Computed values

At the r2SCAN meta-GGA level, chalcopyrite beryllium silicon nitride shows a unit cell volume of 133.4 Å³ and a number of formula units Z of 4.
According to r2SCAN meta-GGA, C15 YIr2 in Fd-3m has a unit cell volume of 430.0 Å³ and a number of formula units Z of 8.
At the r2SCAN meta-GGA level, LiInSb4 in Pnma shows a unit cell volume (24 atoms) of 763.2 Å³ and a volume per atom of 31.80 Å³.
According to DFT-LDA, HgMgSe2 in Pmc21 has a unit cell volume of 218.6 Å³, a number of formula units Z of 2 and a volume per atom of 27.33 Å³.
At the r2SCAN meta-GGA level, Ba2Ag2In in Immm shows a unit cell volume of 315.9 Å³ and a number of atoms in the cell of 10.
At the TPSS level, Sc2RuNi in Fm-3m shows a unit cell volume (16 atoms) of 253.6 Å³.
At the r2SCAN meta-GGA level, La3RuIn in P63/mmc shows a unit cell volume of 301.2 Å³ and a number of atoms in the cell of 10.
At the PET-OMat-S (machine-learned potential) level, NiMo in P4/mmm shows a unit cell volume of 26.24 Å³ and a number of formula units Z of 1.
According to DFT (PBE), FeCu2 in Fm-3m has a unit cell volume (Z = 4) of 175.3 Å³ and a volume per atom of 14.61 Å³.
At the DFT (PBEsol) level, Pb3Si5 in Amm2 shows a unit cell volume (16 atoms) of 423.3 Å³.
At the DFT (PBEsol) level, Ag2CdSiSe4 in Fmm2 shows a unit cell volume of 800.2 Å³ and a number of formula units Z of 4.
At the r2SCAN meta-GGA level, ordered Pt3Si0.5Ge1.5 in C2/m shows a unit cell volume (20 atoms) of 317.0 Å³.